According to r2SCAN+U, MnV₂TeO₇ (P1̄, #2) (T = 600 K) has a lattice thermal conductivity (κl) along [100] of 3.2 W/mK, a κph ∥ b of 2.8 W/mK and a c-axis lattice thermal conductivity of 2.2 W/mK.

According to PBEsol+DMFT, FeAlGe (P4/nmm, #129) (+2.25% shear, axes [110] and [001]) has a theoretical energy gap of 0.0 eV.

According to DFT-r2SCAN, K₃BrCl₂F₆ (C2/m, #12) has an effective mass of electrons of 1.55 m_0.

According to DFT-r2SCAN, amorphous Ta73Ba27 oxide (remark: a learned potential made the glass) has a zero-frequency dielectric constant of 16.6.

At the r2SCAN + SOC level, La6BO6N3 (Cmcm) shows a SOC-induced valence-band spin splitting of 0.00 meV, a k-linear spin-splitting coefficient of the valence band of 0.00 eV Å, a spin splitting of the conduction band of 0.00 meV and a conduction-band spin-splitting coefficient α of 0.00 eV Å.

At the DFT-r2SCAN level, Sc₂Zn₂Ga (Cmmm, #65) shows a heat of formation of -0.5 eV atom⁻¹.

According to r2SCAN+rVV10, K2PrCl5 (Pnma) has an effective hole mass parallel to a of 1.6 m_0, a hole effective mass along [001] of 43 m_0 and a hole effective mass along b of 49 m_0.

According to DFT-r2SCAN, InSn₄ (Immm, #71) has a product of resistivity and electron mean free path along the least favourable axis of 9.62 ×10⁻¹⁶ Ω m².

At the r2SCAN with HSE06 band edges level, an Al_Ge center in TiGeO₄ (Cmmm, #65) (remark: further charges may be stable) shows a zero-phonon line for electron capture in charge state 0 of 2.59 eV, an E_rel (e⁻ capture at q = 0) of 1.04 eV, a mean phonon energy of the q → q − 1 electron-capture transition with q = 0 of 61 meV, a Huang–Rhys factor (lower bound) for electron capture in the 0 charge state of 16.9, a classical activation energy for non-radiative electron capture by a centre of charge 0 of 0.58 eV and a peak photon energy emitted if electron capture by the 0 charge state is radiative of 1.55 eV.

According to DFT-r2SCAN, Nb₅VRu₄ (P4/mmm, #123) has a density of states at the Fermi level of 0.96 per eV per atom.

According to SevenNet-l3i5 (machine-learned potential), La₂SeSF₂ (P4mm, #99) (1/1 superlattice) has an incompressibility of 91 GPa.

At the HSE06+D3(BJ) level, C₂₃H₂₅NO₄ (P1̄, #2) (remark: doubtful: the cell isn't fully relaxed; without LO-TO splitting) shows a highest Γ-point phonon frequency of 3342 1/cm.

At the r2SCAN+rVV10 with HSE06 band edges level, an Asᵢ center in Ba(AsF₆)₂ (P1, #1) (remark: further charges may be stable) shows an E(+1/+3) - E_VBM of 2.51 eV and an E_CBM - E(+1/+3) of 5.54 eV.

At the r2SCAN+rVV10 level, PtAlTe₄ (C2/m, #12) shows a mean interband ε″ (800–2500 nm) of 23.

According to DFT-r2SCAN, Er₃Co₁₁B₄ (P6/mmm, #191) has a minimum Co–B interatomic distance of 2.03 Å, a dNN(Co–Co) of 2.41 Å and a minimum Er–Co interatomic distance of 2.86 Å.

According to DFT-r2SCAN, Hf2Zr2Al3 (P6/mmm) has a rigidity modulus of 96.1 GPa, an elastic modulus of 227 GPa, a lateral contraction ratio ν of 0.18, a crystallographic density Dx of 7.61 g/cm^3, a modulus of hydrostatic compression of 119 GPa and a universal anisotropy of 0.06.

According to DFT-r2SCAN, Pd₃(AsO₄)₂(1 1 1̄) surface (P1̄, #2) (O-terminated, with O and As beneath) has a specific surface energy of 0.7 J/m².

According to DFT-r2SCAN, LaSi₁₀(0001) surface (P6₃/mmc, #194) (LaSi₁₀-terminated, with LaSi₁₀ beneath) has a specific surface energy of 0.8 J/m².

According to DFT-r2SCAN, Ca3SeF3 (R-3) has a C15 of -0.1 GPa.

According to DFT-HSE06, Rb2MnBr2Cl2 (Immm) has a largest sphere-integrated Mn moment magnitude of 4.45 μ_B.

At the GW (G0W0 from r2SCAN) level, Ba2Bi2O5 (P21/c) shows a theoretical minimum direct band gap of 3.43 eV, a quasiparticle residue at the top of the valence band of 0.76, a renormalisation factor Z at the conduction-band minimum of 0.81, a theoretical Eg^SOC of 3.23 eV and a theoretical smallest direct gap including spin–orbit coupling (SOC) of 3.29 eV.

At the r2SCAN+U level, La₂CoGaO₆ (R3̄, #148) shows a theoretical energy gap of 2.4 eV.

At the DFT-r2SCAN level, a neutral V_Sr center in SrSc₂O₄ (Pnma, #62) (Sr-rich limit) shows an energy of formation of 8.2 eV.

According to PET-MAD-S 1.6 (machine-learned potential), Sc₂PtSn (P2₁/m, #11) has an incompressibility of 90 GPa.